First-principles data

Ga$_{2}$Si$_{2}$O$_{7}$ (P2$_{1}$/c)
functional: r2SCAN+rVV10
net spin moment: 0.00 μB/atom

TmOBr (R$\bar{3}$m)
functional: r2SCAN+D4
remark: 4f moments left out
net spin moment: 0.00 μB/atom

Am$_{2}$OCl$_{8}$ (Immm)
functional: r2SCAN+rVV10
net spin moment: 0.00 μB/atom

Rb2MgU2Se6 (C2/m)
functional: r2SCAN+rVV10
net spin moment: 0.36 μB/atom

CoPd$_{2}$ (P4/nmm)
functional: r2SCAN
remark: the magnetic order is undecided
net spin moment: 0.84 μB/atom

CePt$_{2}$Sn (P6$_{3}$/mmc)
functional: r2SCAN
net spin moment: 0.00 μB/atom

MnFe$_{2}$Cl$_{8}$ (C2/m)
functional: r2SCAN+U+rVV10
net spin moment: 0.00 μB/atom

ScU$_{3}$Cu$_{8}$Si$_{8}$ (I4mm)
functional: LDA
net spin moment: 0.30 μB/atom

SrMnF$_{6}$ (R$\bar{3}$m)
functional: LDA
net spin moment: 0.38 μB/atom

VTe2 (P-3m1), on the lattice of SnTe2
functional: BEEF-vdW
net spin moment: 0.56 μB/atom

Mg$_{13}$TeS$_{12}$ (C2/m)
functional: r2SCAN
net spin moment: 0.00 μB/atom

W$_{4}$O$_{4}$(PO$_{4}$)$_{5}$ (Cc)
functional: r2SCAN+U
net spin moment: 0.03 μB/atom

CuSc$_{2}$O$_{3}$(TeO$_{3}$) (Pca2$_{1}$)
functional: r2SCAN+rVV10
remark: the magnetic order is undecided
net spin moment: 0.10 μB/atom

ScVZn4 (F-43m)
functional: r2SCAN
net spin moment: 0.54 μB/atom

PdSn$_{11}$S$_{24}$ (R$\bar{3}$)
functional: HSE06+D3
net spin moment: 0.00 μB/atom

Ti6GeBi2 (P-62m)
functional: r2SCAN
net spin moment: 0.00 μB/atom

NiPt$_{6}$Ge (Fmmm)
functional: r2SCAN
net spin moment: 0.19 μB/atom

Cs2Ni3Te4 (Ibam)
functional: r2SCAN+rVV10
net spin moment: 0.05 μB/atom

Li$_{2}$PbO$_{2}$ (P$\bar{1}$)
functional: HSEsol
net spin moment: 0.00 μB/atom

TlSbO$_{3}$ (P6$_{3}$22)
functional: r2SCAN+rVV10
net spin moment: 0.00 μB/atom

BiPtO4 (C2/m)
functional: r2SCAN+rVV10
net spin moment: 0.00 μB/atom

V5Zn (Cmmm)
functional: r2SCAN
net spin moment: 0.00 μB/atom

W$_{2}$VS$_{4}$Te$_{2}$ (P3m1)
functional: rev-vdW-DF2
net spin moment: 0.10 μB/atom

InAlSb$_{2}$ (I$\bar{4}$2d)
functional: HSE06+D3
net spin moment: 0.00 μB/atom

Li$_{4}$CrPu$_{3}$S$_{8}$ (R$\bar{3}$m)
functional: r2SCAN
net spin moment: 1.12 μB/atom

K2FeAlO4 (Pca21)
functional: r2SCAN+U
net spin moment: 0.00 μB/atom

CoPt$_{9}$Ga$_{2}$ (P4/mmm)
functional: r2SCAN
net spin moment: 0.30 μB/atom

TlNpO$_{4}$ (P2$_{1}$/c)
functional: r2SCAN
net spin moment: 0.00 μB/atom

KCo$_{2}$MnCl$_{8}$ (R$\bar{3}$)
functional: r2SCAN+U+rVV10
net spin moment: 0.17 μB/atom

MgHf(BO$_{3}$)$_{2}$ (R$\bar{3}$)
functional: r2SCAN+rVV10
net spin moment: 0.00 μB/atom

Hf$_{3}$V$_{2}$CN$_{4}$ (P3m1), on the lattice of Nb3V2CN4
functional: r2SCAN
remark: doubtful
net spin moment: 0.26 μB/atom

V$_{2}$In (I4/mmm)
functional: r2SCAN
net spin moment: 0.00 μB/atom